DFT results

When the (001) facet of MgMnF4 (space group C2/c, #15) (7.3 Å film) is calculated with HSE06, the net magnetization is 0.83 μ_B/atom.
When La3Ni3Ga (space group Cmcm) is calculated with r²SCAN, the net magnetization is 0.00 μ_B/atom.
We ran r²SCAN on BaFeS2O8 (space group P-3m1, #164) (-1.5% uniaxial strain along [0001]) and found that its net magnetization is 0.33 μ_B/atom.
When Cr3Pt2N2 (space group P-3m1, #164) is calculated with GGA-PBEsol, the net magnetization is 0.00 μ_B/atom.
When CrSO6 (space group P4/mmm, #123) is calculated with HSE06, the net magnetization is 0.26 μ_B/atom.
When Y3Mg2NbN6 (space group C2/m, #12) is calculated with r²SCAN, the net magnetization is 0.00 μ_B/atom.
We ran r²SCAN on Ti6RhAl2 (space group P-62m) and found that its net magnetization is 0.00 μ_B/atom.
When TaMn2 (space group P6_3/mmc, #194) is calculated with LDA, the net magnetization is 0.00 μ_B/atom.
We ran LDA on ReCo2Si (space group Fm-3m) (on the lattice of MnCo2Si) and found that its net magnetization is 0.04 μ_B/atom.
We ran r²SCAN on Ti2Ni2RhIrAl2 (space group P-4m2) and found that its net magnetization is 0.00 μ_B/atom.
When Ta2Be3Zn (space group P6_3/mmc, #194) is calculated with r2SCAN+rVV10, the net magnetization is 0.00 μ_B/atom.
We ran r2SCAN+rVV10 on K3TlTiO2F4 (space group Cm, #8) and found that its net magnetization is 0.00 μ_B/atom.
When ZrCo5 (space group F-43m) is calculated with r²SCAN, the net magnetization is 1.28 μ_B/atom.
When FeCoNiGa (space group F-43m) is calculated with r²SCAN, the net magnetization is 1.35 μ_B/atom.
When triiron aluminide (Fe3Al) (space group Pm-3n, #223) is calculated with r²SCAN, the net magnetization is 1.83 μ_B/atom. Experiment gives Fe3Al (Fm-3m) a saturation moment per atom of 1.3 μB.
When Ba2CoO4 (space group Cmcm, #63) is calculated with r2SCAN+U, the net magnetization is 0.00 μ_B/atom.
We ran r2SCAN+U on Ni5MnO4(BO3)2 (space group Pmc2_1, #26) and found that its net magnetization is 0.28 μ_B/atom.
When Pu2O3 (space group P-3m1) (+1.2% uniaxial strain along [11-20]) is calculated with r²SCAN, the net magnetization is 2.00 μ_B/atom.
We ran r²SCAN on spinel copper(II) gallate and found that its net magnetization is 0.14 μ_B/atom.
When NiCuAu (space group C2/m, #12) is calculated with r²SCAN, the net magnetization is 0.00 μ_B/atom.
When LaFeF6 (space group Fm-3m, #225) is calculated with HSE06, the net magnetization is 0.62 μ_B/atom.
When HfTaN2 (space group P4/mmm, #123) is calculated with r²SCAN, the net magnetization is 0.00 μ_B/atom.
We ran r²SCAN on Cs4NaHg3F12 (space group Im-3m) and found that its net magnetization is 0.05 μ_B/atom.
When NdCI (space group C2/m) is calculated with vdW-DF-cx (remark: 4f moments left out), the net magnetization is 0.00 μ_B/atom.
When MnTeO4 (space group P2/c, #13) is calculated with HSE06, the net magnetization is 0.00 μ_B/atom.
We ran r²SCAN on YFe4P2 (space group P4_2/mnm, #136) and found that its net magnetization is 1.47 μ_B/atom.
When AgIn (space group Pm-3m, #221) is calculated with r²SCAN, the net magnetization is 0.00 μ_B/atom.
When Li2MoOF5 (space group Cm, #8) is calculated with WC, the net magnetization is 0.11 μ_B/atom.
When Mg2Si3Te4S4 (space group I-42m, #121) is calculated with r2SCAN+rVV10, the net magnetization is 0.00 μ_B/atom.
When Ta3MnS8 (space group R-3m, #166) is calculated with rVV10, the net magnetization is 0.17 μ_B/atom.
We ran HSE06 on KTl3Se2 (space group C2/m) and found that its net magnetization is 0.00 μ_B/atom.
When CsCdNpTe3 (space group Cmcm, #63) is calculated with r2SCAN+rVV10, the net magnetization is 0.67 μ_B/atom.